First-principles data

Task: estimate the r²SCAN+rVV10 result for rhombohedral O8Se2Tl3 [R-3m].
Answer: average QTAIM charge of Tl 0.99 e, average QTAIM charge of Se 2.92 e and average QTAIM charge of O -1.10 e

Task: estimate the r2SCAN result for orthorhombic AgZn3 [Pmm2].
Answer: imaginary part of the interband dielectric function at 3 eV 13 and imaginary part of the interband dielectric function at 5 eV 2.5

Task: estimate the r²SCAN+rVV10 result for P4/mmm TiAlN2(001) [rock salt (100)] on P63/mcm Ti5Si3(10-10).
Answer: work of separation 3.60 J m⁻², shortest distance across the interface 2.16 angstrom and junction contact potential -2.00 eV

Q: What does r2SCAN give for orthorhombic As2CaPd5 [Immm]?
A: The a-axis plasma energy is 3.0 eV, the ω_p (E ∥ b) is 3.6 eV and the c-axis plasma frequency is 3.4 eV.

Task: estimate the r2SCAN result for MgNiRh2C [P4/mmm].
Answer: magnitude of e²qQ/h at the Ni site 22.7 MHz, highest nuclear quadrupole resonance frequency of nickel 11.3 MHz, electric field gradient V_zz at Rh -1.09 ×10²¹ V/m², electric field gradient asymmetry η at the rhodium nucleus 0.30 and electric field gradient V_zz at C -0.01 ×10²¹ V/m²

Task: estimate the r²SCAN+rVV10 result for monoclinic Al2CaSb4Sr2 [C2/m].
Answer: ΔE_f -0.84 eV/atom

Task: estimate the r²SCAN+rVV10 result for a (101)-oriented surface of tetragonal AgCuHgSnTe4 [I-4] (top layer a half-occupied layer of Te, then Hg).
Answer: E_vac − E_F 4.87 eV

Q: What does r2SCAN give for a (211)-oriented surface of bcc vanadium (top layer a half-occupied layer of V, then V)?
A: The surface energy is 2.89 J m⁻².
Measurements on V (bcc, Im-3m) find a mean surface energy of 2.5 J/m².

Task: estimate the r2SCAN result for monoclinic Ba3CuO9Ru2 [C2/m].
Answer: elastic constant C46 -12.3 GPa

Task: estimate the r²SCAN+rVV10 result for cubic Cr4GaTe8 [F-43m].
Answer: mean Bader atomic volume of gallium 18.5 Å^3, mean Bader atomic volume of chromium 12.2 Å^3 and mean Bader atomic volume of tellurium 35.7 Å^3

Q: What does HSE06 + SOC give for free carriers (electrons) in orthorhombic O5TiY2?
A: The maximum power factor per unit relaxation time (PF/τ) at 300 K is 10 ×10¹⁰ W/(m K² s), the maximum power factor per unit relaxation time (PF/τ) at 600 K is 16 ×10¹⁰ W/(m K² s) and the maximum power factor per unit relaxation time (PF/τ) at 900 K is 20 ×10¹⁰ W/(m K² s).

Task: estimate the r²SCAN+rVV10 result for tetragonal ordered ZnTe0.5Se0.5 [I-42d].
Answer: total magnetic moment per atom 0.00 μB/atom

Task: estimate the r²SCAN+rVV10 with HSE06 band edges result for a vacancy on the Sn sublattice in tetragonal Ag2BeSe4Sn [I-4].
Answer: (+1/+2) level relative to the valence band maximum 0.23 eV, (+1/+2) level's depth below the conduction band minimum 1.21 eV, (0/+1) level relative to the valence band maximum 0.45 eV, (0/+1) level's depth below the conduction band minimum 0.98 eV, (-1/0) level relative to the valence band maximum 1.08 eV and (-1/0) level's depth below the conduction band minimum 0.35 eV

Q: What does HSE06 give for a substitutional Eu impurity at the Hf site in a-HfO (atomic ratio Hf:O = 33.3:66.7) (mean across sites) (remark: this method missed its lab check; a learned potential made the glass)?
A: The vertical (Franck–Condon) 0 → -1 transition level above the VBM is 2.66 eV, the vertical trap depth below the conduction band edge for q = 0 → -1 is 3.00 eV, the vertical (Franck–Condon) -1 → -2 transition level above the VBM is 5.27 eV, the vertical trap depth below the conduction band edge for q = -1 → -2 is 0.39 eV, the vertical (Franck–Condon) -2 → -1 transition level above the VBM is 3.16 eV and the vertical trap depth below the conduction band edge for q = -2 → -1 is 2.49 eV.

Task: estimate the HSE06 result for the (11-20) surface of CoPt2Ni3 [P3m1] (6.6 Å film).
Answer: E_vac − E_F 4.55 eV

Q: What does r²SCAN+rVV10 give for amorphous Si58Zn27La15 oxide (remark: a learned potential made the glass; this method failed its lab check; its conductivities tend to be low)?
A: The κ at 300 K in the Allen-Feldman model is 0.637 W/(m K) and the thermal diffusivity coefficient at 300 K is 0.310 mm²/s.

Q: What does r²SCAN+U give for trigonal BaBr6LiPu [P-31c]?
A: The computed bandgap energy is 2.01 eV.

Task: estimate the r²SCAN+U result for rhombohedral CaF6MnNa2 [R3].
Answer: convex hull distance ΔE_hull 34 meV per atom and volumetric mass density 3.07 g/cm³

Task: estimate the r2SCAN result for Yb2P2O7 [C2/m].
Answer: mean Bader atomic volume of ytterbium 15.7 Å^3, mean Bader atomic volume of phosphorus 2.8 Å^3 and mean Bader atomic volume of oxygen 15.7 Å^3

Task: estimate the rVV10 result for C2H6Te2 [P212121].
Answer: CBM effective mass 1.00 m_0

Q: What does SOGGA11-X give for tetragonal ordered Tl2Cd0.5Hg0.5SiSe4 [P-42m] (lattice fixed to that of Tl4CdHgSi2Te8)?
A: The computed bandgap energy is 3.18 eV.

Q: What does HSE06 give for NaAlSe2 [R3m]?
A: The computed bandgap energy is 2.40 eV.

Q: What does r2SCAN give for β-niobium subcarbide [P-31m]?
A: The imaginary part of the interband dielectric function at 3 eV is 16 and the imaginary part of the interband dielectric function at 5 eV is 11.

Q: What does r²SCAN+rVV10 give for tetragonal ordered CsSrSb0.5P0.5 [P4mm]?
A: The convex hull distance ΔE_hull is 20 meV per atom, the cohesive energy (E_coh) is 2.92 eV/atom, the volumetric mass density is 3.86 g/cm³ and the formation energy per atom including spin-orbit coupling is -0.954 eV/atom.